First-principles data

[r²SCAN] Ti6Pd5Sb (space group Cmmm), 121Sb Mössbauer effect: isomer shift against InSb (Sb) = 1.95 mm/s, quadrupole coupling (Sb) = 6.59 mm/s, field gradient Vzz (Sb) = -15.0 ×10²¹ V/m², field gradient's asymmetry (Sb) = 0.11
[r²SCAN] Zr10GaSb6 (space group P-31m), 121Sb Mössbauer effect: isomer shift against InSb (Sb) = 2.01 mm/s, quadrupole coupling (Sb) = -3.44 mm/s, field gradient Vzz (Sb) = 7.84 ×10²¹ V/m², field gradient's asymmetry (Sb) = 0.78
[r²SCAN] half-Heusler ScPtSb, 121Sb Mössbauer effect: isomer shift against InSb (Sb) = 2.01 mm/s, quadrupole coupling (Sb) = 0.00 mm/s
[r²SCAN] Zr2Ni4GaSb (space group P-3m1), 121Sb Mössbauer spectrum: isomer shift against InSb (Sb) = 3.23 mm/s, quadrupole coupling (Sb) = -3.28 mm/s, field gradient Vzz (Sb) = 7.48 ×10²¹ V/m², field gradient's asymmetry (Sb) = 0.00
[r2SCAN+rVV10] Sn4BiSbTe2 (space group P2/m), 121Sb Mössbauer spectrum: isomer shift against InSb (Sb) = -0.77 mm/s, quadrupole coupling (Sb) = -1.31 mm/s, field gradient Vzz (Sb) = 2.99 ×10²¹ V/m², field gradient's asymmetry (Sb) = 0.46
[r2SCAN+rVV10] SrAgSbSe3 (space group P2_1/m), 121Sb Mössbauer effect: isomer shift against InSb (Sb) = -8.20 mm/s, quadrupole coupling (Sb) = 2.98 mm/s, field gradient Vzz (Sb) = -6.80 ×10²¹ V/m², field gradient's asymmetry (Sb) = 0.04
[r2SCAN+rVV10] Ba8BiSb3Br4 (space group R-3m), 121Sb Mössbauer effect: isomer shift against InSb (Sb) = 1.16 mm/s, quadrupole coupling (Sb) = -2.54 mm/s, field gradient Vzz (Sb) = 5.78 ×10²¹ V/m², field gradient's asymmetry (Sb) = 0.05
[r²SCAN] Hf4ZnC2Sb (space group P-6m2), 121Sb Mössbauer effect: isomer shift against InSb (Sb) = 0.23 mm/s, quadrupole coupling (Sb) = 9.62 mm/s, field gradient Vzz (Sb) = -21.9 ×10²¹ V/m², field gradient's asymmetry (Sb) = 0.00
[r²SCAN] CoSnSb (space group F-43m), 121Sb Mössbauer effect: isomer shift against InSb (Sb) = 0.09 mm/s, quadrupole coupling (Sb) = 0.00 mm/s
[r²SCAN] Pd3AuSb6Te2 (space group R-3), 121Sb Mössbauer effect: isomer shift against InSb (Sb) = -1.54 mm/s, quadrupole coupling (Sb) = -2.49 mm/s, field gradient Vzz (Sb) = 5.67 ×10²¹ V/m², field gradient's asymmetry (Sb) = 0.93
[r²SCAN] CeZnSbN (space group P4/nmm), 121Sb Mössbauer effect: isomer shift against InSb (Sb) = 0.24 mm/s, quadrupole coupling (Sb) = -1.76 mm/s, field gradient Vzz (Sb) = 4.02 ×10²¹ V/m², field gradient's asymmetry (Sb) = 0.00
[r2SCAN+rVV10] Ge4Sb2Te7 (space group R-3m), 121Sb Mössbauer spectrum: isomer shift against InSb (Sb) = -5.99 mm/s
[r2SCAN+rVV10] Sn2Sb2Se5 (space group P-3m1), 121Sb Mössbauer effect: isomer shift against InSb (Sb) = -7.21 mm/s, quadrupole coupling (Sb) = 1.15 mm/s, field gradient Vzz (Sb) = -2.63 ×10²¹ V/m², field gradient's asymmetry (Sb) = 0.00
[r2SCAN+rVV10] Tl2PaSb2Se6 (space group C2/m), 121Sb Mössbauer spectrum: isomer shift against InSb (Sb) = -7.98 mm/s, quadrupole coupling (Sb) = 1.21 mm/s, field gradient Vzz (Sb) = -2.75 ×10²¹ V/m², field gradient's asymmetry (Sb) = 0.03
[r2SCAN+rVV10] NaSn2SbBr8 (space group P2/m), 121Sb Mössbauer effect: isomer shift against InSb (Sb) = -9.47 mm/s, quadrupole coupling (Sb) = -1.21 mm/s, field gradient Vzz (Sb) = 2.76 ×10²¹ V/m², field gradient's asymmetry (Sb) = 0.59
[r²SCAN] SrCoSbO5 (space group C2/c), 121Sb Mössbauer effect: isomer shift against InSb (Sb) = 8.11 mm/s, quadrupole coupling (Sb) = -0.94 mm/s, field gradient Vzz (Sb) = 2.14 ×10²¹ V/m², field gradient's asymmetry (Sb) = 0.34
[r²SCAN] Ni8Sb (space group I4/mmm), 121Sb Mössbauer effect: isomer shift against InSb (Sb) = 3.26 mm/s, quadrupole coupling (Sb) = 0.29 mm/s, field gradient Vzz (Sb) = -0.66 ×10²¹ V/m², field gradient's asymmetry (Sb) = 0.00
[r²SCAN] SrIr6SiSb3 (space group P-6m2), 121Sb Mössbauer spectrum: isomer shift against InSb (Sb) = 2.38 mm/s, quadrupole coupling (Sb) = 3.63 mm/s, field gradient Vzz (Sb) = -8.29 ×10²¹ V/m², field gradient's asymmetry (Sb) = 0.85
[r²SCAN] Sr2LaSbO6 (space group Fm-3m), 121Sb Mössbauer effect: isomer shift against InSb (Sb) = 8.36 mm/s, quadrupole coupling (Sb) = 0.00 mm/s
[r2SCAN+rVV10] SbS8Cl3 (space group P-1), 121Sb Mössbauer spectrum: isomer shift against InSb (Sb) = -6.15 mm/s, quadrupole coupling (Sb) = 10.18 mm/s, field gradient Vzz (Sb) = -23.2 ×10²¹ V/m², field gradient's asymmetry (Sb) = 0.25
[r²SCAN] Ba2Pd6AgSb (space group C2/m), 121Sb Mössbauer effect: isomer shift against InSb (Sb) = 1.80 mm/s, quadrupole coupling (Sb) = 5.71 mm/s, field gradient Vzz (Sb) = -13.0 ×10²¹ V/m², field gradient's asymmetry (Sb) = 0.37
[r2SCAN+rVV10] Na3AlSb2 (space group Ibam), 121Sb Mössbauer effect: isomer shift against InSb (Sb) = 0.88 mm/s, quadrupole coupling (Sb) = 6.58 mm/s, field gradient Vzz (Sb) = -15.0 ×10²¹ V/m², field gradient's asymmetry (Sb) = 0.05
[r2SCAN+rVV10] RbSrSbCl6 (space group P312), 121Sb Mössbauer effect: isomer shift against InSb (Sb) = -10.84 mm/s, quadrupole coupling (Sb) = -0.11 mm/s, field gradient Vzz (Sb) = 0.24 ×10²¹ V/m², field gradient's asymmetry (Sb) = 0.00
[r2SCAN+rVV10] La4Sb2AsN2 (space group C2/m), 121Sb Mössbauer spectrum: isomer shift against InSb (Sb) = -0.17 mm/s, quadrupole coupling (Sb) = -12.79 mm/s, field gradient Vzz (Sb) = 29.2 ×10²¹ V/m², field gradient's asymmetry (Sb) = 0.82
[r²SCAN] Sn3SbAs4 (space group Cmmm), 121Sb Mössbauer effect: isomer shift against InSb (Sb) = -3.96 mm/s, quadrupole coupling (Sb) = -0.15 mm/s
[r²SCAN] tantalum diantimonide (space group I4/mcm), 121Sb Mössbauer effect: isomer shift against InSb (Sb) = 0.19 mm/s, quadrupole coupling (Sb) = -4.96 mm/s, field gradient Vzz (Sb) = 11.3 ×10²¹ V/m², field gradient's asymmetry (Sb) = 0.90
[r²SCAN] Ti12Al3Sb (space group Pmmm), 121Sb Mössbauer effect: isomer shift against InSb (Sb) = 2.77 mm/s, quadrupole coupling (Sb) = -0.86 mm/s, field gradient Vzz (Sb) = 1.96 ×10²¹ V/m², field gradient's asymmetry (Sb) = 0.04
[r²SCAN] BaPt3GeSb (space group Cmcm), 121Sb Mössbauer effect: isomer shift against InSb (Sb) = 1.32 mm/s, quadrupole coupling (Sb) = -7.88 mm/s, field gradient Vzz (Sb) = 18.0 ×10²¹ V/m², field gradient's asymmetry (Sb) = 0.48